Calculated properties

PET-MAD-S 1.6+D3(BJ) (machine-learned potential) run on ZnAt2 (P42/nmc) finished: conventional cell volume (6 atoms) = 228.5 Å³
MACE-MPA-0 (machine-learned potential) run on bcc Cr finished: conventional cell volume (2 atoms) = 23.52 Å³, volume per atom = 11.76 Å³
r2SCAN50 run on Li3Au3H4F2 (Cm) finished: conventional cell volume = 279.1 Å³, number of atoms in the cell = 24
r2SCAN+D3(BJ) run on TaSnS4 (P-6m2) finished: conventional cell volume (6 atoms) = 125.7 Å³, volume per atom = 20.95 Å³
r2SCAN-L run on rhombohedral B13N2 finished: conventional cell volume (hexagonal axes) = 322.5 Å³, number of formula units Z = 3
r2SCAN run on intermetallic FeOsIr (Amm2) finished: conventional cell volume = 161.4 Å³, number of formula units Z = 4
r2SCAN run on In4Ga (P4/nbm) finished: conventional cell volume = 253.7 Å³, number of formula units Z = 2
PET-MAD-S 1.6 (machine-learned potential) run on LiGaSTe (Cc) finished: conventional cell volume = 393.7 Å³, number of atoms in the cell = 16
r2SCAN run on 2H β-CuSCN finished: conventional cell volume (Z = 2) = 135.7 Å³
WC run on Ag (Fm-3m) finished: conventional cell volume = 66.99 Å³, number of atoms in the cell = 4
r2SCAN+rVV10 run on ZnSn2Se4 (C2) finished: conventional cell volume = 399.4 Å³, number of atoms in the cell = 14, volume per atom = 28.53 Å³
r2SCAN+rVV10 run on intermetallic K2Ir5In2Sn8 (P-3m1) finished: conventional cell volume = 442.5 Å³, number of atoms in the cell = 17, volume per atom = 26.03 Å³
CHGNet 0.3.0+D3(BJ) (machine-learned potential) run on C34H26 (P-1) finished: conventional cell volume (60 atoms) = 548.4 Å³, volume per atom = 9.140 Å³
LDA run on ordered In0.5Ga0.5Te (P3m1) finished: conventional cell volume = 253.1 Å³, number of atoms in the cell = 8, volume per atom = 31.63 Å³
PBEsol run on SrZnSn (P-6m2) finished: conventional cell volume (Z = 1) = 82.95 Å³
r2SCAN run on intermetallic V6Cr3Mo (Amm2) finished: conventional cell volume (Z = 2) = 256.3 Å³
HSE06 run on intermetallic Gd2MnCo2 (Immm) (remark: doubtful: it relaxed to a cell whose proportions differ from the given one's by over 8%) finished: conventional cell volume (10 atoms) = 212.1 Å³, volume per atom = 21.21 Å³
vdW-DF-C09 run on β-H2CdO2 finished: conventional cell volume (Z = 1) = 47.63 Å³, volume per atom = 9.526 Å³
PBEsol run on SiSb (P6/mmm) finished: conventional cell volume = 44.17 Å³, number of atoms in the cell = 2
MACE-MPA-0 (machine-learned potential) run on MnTl2SiTe4 (I-42m) finished: conventional cell volume (Z = 2) = 525.3 Å³, volume per atom = 32.83 Å³
GAM run on Sn2PbSSe2 (Fmmm) finished: conventional cell volume (24 atoms) = 718.0 Å³
PET-OMat-S (machine-learned potential) run on intermetallic Mn15Co (Pm-3m) finished: conventional cell volume = 182.2 Å³, number of atoms in the cell = 16
PBEsol run on intermetallic Sr2Zn4Ga3Sn (P-4m2) finished: conventional cell volume = 207.6 Å³, number of atoms in the cell = 10, volume per atom = 20.76 Å³
PBEsol run on In2Ge2Te7 (Fd-3m) finished: conventional cell volume (88 atoms) = 2724 Å³
r2SCAN run on intermetallic MgAu2ZnAl (P3m1) finished: conventional cell volume = 89.72 Å³, number of formula units Z = 1
PET-MAD-S 1.6 (machine-learned potential) run on gallium sulfide Ga2S5 (I4/m) finished: conventional cell volume (Z = 2) = 295.4 Å³, volume per atom = 21.10 Å³
r2SCAN run on Co2La2GeSi (P4mm) finished: conventional cell volume = 122.6 Å³, number of atoms in the cell = 6
PBEsol run on mercury selenide HgSe (P3221) finished: conventional cell volume (Z = 3) = 151.9 Å³
PET-OMAD-S (machine-learned potential) run on FeB-type TiSi (Pnma) finished: conventional cell volume = 116.0 Å³, number of formula units Z = 4
r2SCAN run on intermetallic ScHfAl (P63/mmc) finished: conventional cell volume (Z = 2) = 122.2 Å³, volume per atom = 20.36 Å³
SevenNet-l3i5 (machine-learned potential) run on rubidium tungsten oxide Rb4WO5 (I4) finished: conventional cell volume (Z = 2) = 430.1 Å³
r2SCAN+rVV10 run on Ga2PtSiS6 (P-1) finished: conventional cell volume = 847.2 Å³, number of formula units Z = 4